DFT results

compound, symmetry, theory, result
In5ZnSe8, F-43m, r²SCAN+rVV10, imaginary dielectric function ε2 (interband only) at 0.5 eV 6.4; imaginary dielectric function ε2 (interband only) at 0.75 eV 0.26; imaginary dielectric function ε2 (interband only) at 1 eV 0.30; imaginary dielectric function ε2 (interband only) at 1.25 eV 0.00; imaginary dielectric function ε2 (interband only) at 1.5 eV 0.00; imaginary dielectric function ε2 (interband only) at 2 eV 0.60
Sn3Pd4Mg, I4/mmm, r2SCAN meta-GGA, imaginary dielectric function ε2 (interband only) at 3 eV 9.3; imaginary dielectric function ε2 (interband only) at 5 eV 9.5
NbTi3, Pmmn, r2SCAN meta-GGA, imaginary dielectric function ε2 (interband only) at 3 eV 21; imaginary dielectric function ε2 (interband only) at 5 eV 8.7
PdSc2Ge, Fm-3m, r2SCAN meta-GGA, imaginary dielectric function ε2 (interband only) at 0.5 eV 11; imaginary dielectric function ε2 (interband only) at 0.75 eV 36; imaginary dielectric function ε2 (interband only) at 1 eV 26; imaginary dielectric function ε2 (interband only) at 1.25 eV 23; imaginary dielectric function ε2 (interband only) at 1.5 eV 16; imaginary dielectric function ε2 (interband only) at 2 eV 9.3
InAuNd, P-62m, r2SCAN meta-GGA, imaginary dielectric function ε2 (interband only) at 0.5 eV 12; imaginary dielectric function ε2 (interband only) at 0.75 eV 34; imaginary dielectric function ε2 (interband only) at 1 eV 36; imaginary dielectric function ε2 (interband only) at 1.25 eV 39; imaginary dielectric function ε2 (interband only) at 1.5 eV 31; imaginary dielectric function ε2 (interband only) at 2 eV 24
Ga4ZnPd3La2, P-4m2, r2SCAN meta-GGA, imaginary dielectric function ε2 (interband only) at 0.5 eV 89; imaginary dielectric function ε2 (interband only) at 0.75 eV 43; imaginary dielectric function ε2 (interband only) at 1 eV 33; imaginary dielectric function ε2 (interband only) at 1.25 eV 23; imaginary dielectric function ε2 (interband only) at 1.5 eV 21; imaginary dielectric function ε2 (interband only) at 2 eV 15
IrRh, C2/m, r2SCAN meta-GGA, imaginary dielectric function ε2 (interband only) at 0.5 eV 232; imaginary dielectric function ε2 (interband only) at 0.75 eV 97; imaginary dielectric function ε2 (interband only) at 1 eV 59; imaginary dielectric function ε2 (interband only) at 1.25 eV 50; imaginary dielectric function ε2 (interband only) at 1.5 eV 46; imaginary dielectric function ε2 (interband only) at 2 eV 38
AgDySb2, P4/nmm, r2SCAN meta-GGA, imaginary dielectric function ε2 (interband only) at 0.5 eV 26; imaginary dielectric function ε2 (interband only) at 0.75 eV 18; imaginary dielectric function ε2 (interband only) at 1 eV 14; imaginary dielectric function ε2 (interband only) at 1.25 eV 14; imaginary dielectric function ε2 (interband only) at 1.5 eV 17; imaginary dielectric function ε2 (interband only) at 2 eV 15
Ti4SiN2S, P-6m2, r2SCAN meta-GGA, imaginary dielectric function ε2 (interband only) at 3 eV 11; imaginary dielectric function ε2 (interband only) at 5 eV 9.0
AlNiY2Si, Imm2, r2SCAN meta-GGA, imaginary dielectric function ε2 (interband only) at 0.5 eV 52; imaginary dielectric function ε2 (interband only) at 0.75 eV 51; imaginary dielectric function ε2 (interband only) at 1 eV 38; imaginary dielectric function ε2 (interband only) at 1.25 eV 28; imaginary dielectric function ε2 (interband only) at 1.5 eV 23; imaginary dielectric function ε2 (interband only) at 2 eV 16
Pt3Pd3Hf2, Pmmm, r2SCAN meta-GGA, imaginary dielectric function ε2 (interband only) at 0.5 eV 2.5; imaginary dielectric function ε2 (interband only) at 0.75 eV 1.9; imaginary dielectric function ε2 (interband only) at 1 eV 4.4; imaginary dielectric function ε2 (interband only) at 1.25 eV 11; imaginary dielectric function ε2 (interband only) at 1.5 eV 17; imaginary dielectric function ε2 (interband only) at 2 eV 36
ScPtAu2, P4mm, r2SCAN meta-GGA, imaginary dielectric function ε2 (interband only) at 0.5 eV 0.31; imaginary dielectric function ε2 (interband only) at 0.75 eV 5.8; imaginary dielectric function ε2 (interband only) at 1 eV 12; imaginary dielectric function ε2 (interband only) at 1.25 eV 16; imaginary dielectric function ε2 (interband only) at 1.5 eV 15; imaginary dielectric function ε2 (interband only) at 2 eV 16
Tl4Sn5Sb8Se24, C2/m, r²SCAN+rVV10, imaginary dielectric function ε2 (interband only) at 3 eV 20; imaginary dielectric function ε2 (interband only) at 5 eV 9.1
InY6Si2Se3, C2/m, r²SCAN+rVV10, imaginary dielectric function ε2 (interband only) at 3 eV 7.4; imaginary dielectric function ε2 (interband only) at 5 eV 6.7
PbIrGd2, P4/mmm, r2SCAN meta-GGA, imaginary dielectric function ε2 (interband only) at 0.5 eV 47; imaginary dielectric function ε2 (interband only) at 0.75 eV 44; imaginary dielectric function ε2 (interband only) at 1 eV 47; imaginary dielectric function ε2 (interband only) at 1.25 eV 34; imaginary dielectric function ε2 (interband only) at 1.5 eV 25; imaginary dielectric function ε2 (interband only) at 2 eV 21
Ga2In2Ag, P4/mbm, r2SCAN meta-GGA, imaginary dielectric function ε2 (interband only) at 0.5 eV 168; imaginary dielectric function ε2 (interband only) at 0.75 eV 98; imaginary dielectric function ε2 (interband only) at 1 eV 83; imaginary dielectric function ε2 (interband only) at 1.25 eV 57; imaginary dielectric function ε2 (interband only) at 1.5 eV 34; imaginary dielectric function ε2 (interband only) at 2 eV 20
Al2GaZnSr, I4mm, r2SCAN meta-GGA, imaginary dielectric function ε2 (interband only) at 0.5 eV 17; imaginary dielectric function ε2 (interband only) at 0.75 eV 22; imaginary dielectric function ε2 (interband only) at 1 eV 21; imaginary dielectric function ε2 (interband only) at 1.25 eV 16; imaginary dielectric function ε2 (interband only) at 1.5 eV 17; imaginary dielectric function ε2 (interband only) at 2 eV 28
Ga4RuNi3, P4/mmm, r2SCAN meta-GGA, imaginary dielectric function ε2 (interband only) at 0.5 eV 45; imaginary dielectric function ε2 (interband only) at 0.75 eV 31; imaginary dielectric function ε2 (interband only) at 1 eV 28; imaginary dielectric function ε2 (interband only) at 1.25 eV 16; imaginary dielectric function ε2 (interband only) at 1.5 eV 15; imaginary dielectric function ε2 (interband only) at 2 eV 16
PtPd6Ta, I4/mmm, r2SCAN meta-GGA, imaginary dielectric function ε2 (interband only) at 0.5 eV 52; imaginary dielectric function ε2 (interband only) at 0.75 eV 53; imaginary dielectric function ε2 (interband only) at 1 eV 55; imaginary dielectric function ε2 (interband only) at 1.25 eV 55; imaginary dielectric function ε2 (interband only) at 1.5 eV 44; imaginary dielectric function ε2 (interband only) at 2 eV 30
ZrScSb2, I41/amd, r²SCAN+rVV10, imaginary dielectric function ε2 (interband only) at 0.5 eV 33; imaginary dielectric function ε2 (interband only) at 0.75 eV 15; imaginary dielectric function ε2 (interband only) at 1 eV 11; imaginary dielectric function ε2 (interband only) at 1.25 eV 10; imaginary dielectric function ε2 (interband only) at 1.5 eV 11; imaginary dielectric function ε2 (interband only) at 2 eV 13
SrSbS3, Pnma, r2SCAN meta-GGA, imaginary dielectric function ε2 (interband only) at 0.5 eV 16; imaginary dielectric function ε2 (interband only) at 0.75 eV 12; imaginary dielectric function ε2 (interband only) at 1 eV 4.9; imaginary dielectric function ε2 (interband only) at 1.25 eV 1.8; imaginary dielectric function ε2 (interband only) at 1.5 eV 5.0; imaginary dielectric function ε2 (interband only) at 2 eV 6.9
IrRhCo4, Immm, r2SCAN meta-GGA, imaginary dielectric function ε2 (interband only) at 3 eV 19; imaginary dielectric function ε2 (interband only) at 5 eV 5.8
Sr2AuGe2, C2/m, r2SCAN meta-GGA, imaginary dielectric function ε2 (interband only) at 3 eV 11; imaginary dielectric function ε2 (interband only) at 5 eV 5.7
IrPd2Zn8, Immm, r2SCAN meta-GGA, imaginary dielectric function ε2 (interband only) at 3 eV 12; imaginary dielectric function ε2 (interband only) at 5 eV 8.3
AuP2, C2/c, r2SCAN meta-GGA, imaginary dielectric function ε2 (interband only) at 0.5 eV 35; imaginary dielectric function ε2 (interband only) at 0.75 eV 21; imaginary dielectric function ε2 (interband only) at 1 eV 15; imaginary dielectric function ε2 (interband only) at 1.25 eV 8.7; imaginary dielectric function ε2 (interband only) at 1.5 eV 6.2; imaginary dielectric function ε2 (interband only) at 2 eV 7.5
PdLa2Ge, P21/m, r2SCAN meta-GGA, imaginary dielectric function ε2 (interband only) at 0.5 eV 46; imaginary dielectric function ε2 (interband only) at 0.75 eV 32; imaginary dielectric function ε2 (interband only) at 1 eV 29; imaginary dielectric function ε2 (interband only) at 1.25 eV 22; imaginary dielectric function ε2 (interband only) at 1.5 eV 20; imaginary dielectric function ε2 (interband only) at 2 eV 17
BiY5P4, R-3m, r2SCAN meta-GGA, imaginary dielectric function ε2 (interband only) at 3 eV 9.7; imaginary dielectric function ε2 (interband only) at 5 eV 9.0
Al3Nb2Hf2, P6/mmm, r2SCAN meta-GGA, imaginary dielectric function ε2 (interband only) at 3 eV 12; imaginary dielectric function ε2 (interband only) at 5 eV 8.8
InAu5La, I-4m2, r2SCAN meta-GGA, imaginary dielectric function ε2 (interband only) at 3 eV 12; imaginary dielectric function ε2 (interband only) at 5 eV 6.3
AuTlSe, Imma, r²SCAN+rVV10, imaginary dielectric function ε2 (interband only) at 0.5 eV 1.5; imaginary dielectric function ε2 (interband only) at 0.75 eV 3.0; imaginary dielectric function ε2 (interband only) at 1 eV 3.6; imaginary dielectric function ε2 (interband only) at 1.25 eV 4.9; imaginary dielectric function ε2 (interband only) at 1.5 eV 4.9; imaginary dielectric function ε2 (interband only) at 2 eV 9.1
TmBe13, Fm-3c, r2SCAN meta-GGA, imaginary dielectric function ε2 (interband only) at 3 eV 14; imaginary dielectric function ε2 (interband only) at 5 eV 12
CaPd6In5, Cmmm, r2SCAN meta-GGA, imaginary dielectric function ε2 (interband only) at 0.5 eV 61; imaginary dielectric function ε2 (interband only) at 0.75 eV 48; imaginary dielectric function ε2 (interband only) at 1 eV 21; imaginary dielectric function ε2 (interband only) at 1.25 eV 10; imaginary dielectric function ε2 (interband only) at 1.5 eV 6.3; imaginary dielectric function ε2 (interband only) at 2 eV 8.9